When PrIrSi (I41md) is calculated with r2SCAN, the unit cell volume is 255.6 Å³ and the number of formula units Z is 4.